DFT results

r2SCAN meta-GGA predicts that Nb2Ru5AlSi2 (space group P4/mbm) has a ⟨q_Bader⟩(Nb) of 1.31 e, a ⟨q_Bader⟩(Ru) of -1.29 e, a ⟨q_Bader⟩(Al) of 1.95 e and a ⟨q_Bader⟩(Si) of 0.94 e. r2SCAN meta-GGA predicts that Sc6NiCu (space group I4/mmm) has a ⟨q_Bader⟩(Sc) of 0.68 e, a ⟨q_Bader⟩(Ni) of -2.15 e and a ⟨q_Bader⟩(Cu) of -1.92 e. r²SCAN+rVV10 gives thallium calcium bromide (space group Cmcm) a ⟨q_Bader⟩(Tl) of 0.71 e, a ⟨q_Bader⟩(Ca) of 1.56 e and a ⟨q_Bader⟩(Br) of -0.76 e. r²SCAN+rVV10 gives Sb2SeS2 (space group R-3m) a ⟨q_Bader⟩(Sb) of 1.16 e, a ⟨q_Bader⟩(Se) of -0.78 e and a ⟨q_Bader⟩(S) of -0.77 e. r2SCAN meta-GGA gives HfNiRhSn (space group F-43m) a ⟨q_Bader⟩(Hf) of 1.65 e, a ⟨q_Bader⟩(Ni) of -0.52 e, a ⟨q_Bader⟩(Rh) of -1.25 e and a ⟨q_Bader⟩(Sn) of 0.13 e. r2SCAN meta-GGA predicts that HfNi5Ge (space group P4/mmm) has a ⟨q_Bader⟩(Hf) of 1.60 e, a ⟨q_Bader⟩(Ni) of -0.33 e and a ⟨q_Bader⟩(Ge) of 0.06 e. r2SCAN meta-GGA gives Ba2Pd2Al (space group C2/c) a ⟨q_Bader⟩(Ba) of 1.13 e, a ⟨q_Bader⟩(Pd) of -1.50 e and a ⟨q_Bader⟩(Al) of 0.75 e. r²SCAN+rVV10 gives PbUBr6 (space group C2/c) a ⟨q_Bader⟩(Pb) of 1.20 e, a ⟨q_Bader⟩(U) of 2.22 e and a ⟨q_Bader⟩(Br) of -0.57 e. r²SCAN+rVV10 gives Bi2MgS4 (space group Fd-3m) a ⟨q_Bader⟩(Bi) of 1.41 e, a ⟨q_Bader⟩(Mg) of 1.69 e and a ⟨q_Bader⟩(S) of -1.13 e. r²SCAN+rVV10 gives NaTlMgBr6 (space group P-31c) a ⟨q_Bader⟩(Na) of 0.88 e, a ⟨q_Bader⟩(Tl) of 1.18 e, a ⟨q_Bader⟩(Mg) of 1.71 e and a ⟨q_Bader⟩(Br) of -0.63 e. r²SCAN+U gives TlCu2ZrF8 (space group C2/m) a ⟨q_Bader⟩(Tl) of 0.91 e, a ⟨q_Bader⟩(Cu) of 1.13 e, a ⟨q_Bader⟩(Zr) of 2.88 e and a ⟨q_Bader⟩(F) of -0.76 e. r2SCAN meta-GGA gives Ba3Gd2MoO9 (space group C2/c) a ⟨q_Bader⟩(Ba) of 1.58 e, a ⟨q_Bader⟩(Gd) of 2.09 e, a ⟨q_Bader⟩(Mo) of 2.87 e and a ⟨q_Bader⟩(O) of -1.31 e. r²SCAN+U predicts that Ba3CrPu2O9 (space group P3m1) has a ⟨q_Bader⟩(Ba) of 1.58 e, a ⟨q_Bader⟩(Cr) of 1.88 e, a ⟨q_Bader⟩(Pu) of 2.46 e and a ⟨q_Bader⟩(O) of -1.28 e. r2SCAN meta-GGA gives Sc6P5Se (space group C2/m) a ⟨q_Bader⟩(Sc) of 1.71 e, a ⟨q_Bader⟩(P) of -1.77 e and a ⟨q_Bader⟩(Se) of -1.37 e. r2SCAN meta-GGA predicts that YHfRu2 (space group P4/mmm) has a ⟨q_Bader⟩(Y) of 1.52 e, a ⟨q_Bader⟩(Hf) of 1.48 e and a ⟨q_Bader⟩(Ru) of -1.50 e. r2SCAN meta-GGA gives CrCoSi (space group Pnma) a ⟨q_Bader⟩(Cr) of 0.86 e, a ⟨q_Bader⟩(Co) of -0.76 e and a ⟨q_Bader⟩(Si) of -0.10 e. r2SCAN meta-GGA gives Hf3Zr3AuSb2 (space group P-62m) a ⟨q_Bader⟩(Hf) of 1.09 e, a ⟨q_Bader⟩(Zr) of 1.03 e, a ⟨q_Bader⟩(Au) of -2.59 e and a ⟨q_Bader⟩(Sb) of -1.88 e. r2SCAN meta-GGA predicts that Mg6Rh5Ga (space group Immm) has a ⟨q_Bader⟩(Mg) of 1.58 e, a ⟨q_Bader⟩(Rh) of -1.76 e and a ⟨q_Bader⟩(Ga) of -0.68 e. r2SCAN meta-GGA gives Ca2Mg3Pd (space group R-3m) a ⟨q_Bader⟩(Ca) of 1.25 e, a ⟨q_Bader⟩(Mg) of 0.50 e and a ⟨q_Bader⟩(Pd) of -4.00 e. r²SCAN+rVV10 gives C3H9In (space group R-3) a ⟨q_Bader⟩(In) of 1.28 e, a ⟨q_Bader⟩(C) of -0.44 e and a ⟨q_Bader⟩(H) of 0.01 e. r2SCAN meta-GGA gives Zr3Ir2PdAl3 (space group P-62m) a ⟨q_Bader⟩(Zr) of 1.66 e, a ⟨q_Bader⟩(Ir) of -3.04 e, a ⟨q_Bader⟩(Pd) of -3.04 e and a ⟨q_Bader⟩(Al) of 1.38 e. r2SCAN meta-GGA gives Cr2Ni6Pd (space group C2/m) a ⟨q_Bader⟩(Cr) of 0.88 e, a ⟨q_Bader⟩(Ni) of -0.19 e and a ⟨q_Bader⟩(Pd) of -0.61 e. r²SCAN+rVV10 predicts that C12H12O2 (space group P2_1/c) has a ⟨q_Bader⟩(C) of 0.14 e, a ⟨q_Bader⟩(H) of 0.06 e and a ⟨q_Bader⟩(O) of -1.16 e. r2SCAN meta-GGA gives TbNi3Ga2 (space group P6/mmm) a ⟨q_Bader⟩(Tb) of 1.57 e, a ⟨q_Bader⟩(Ni) of -0.52 e and a ⟨q_Bader⟩(Ga) of 0.00 e.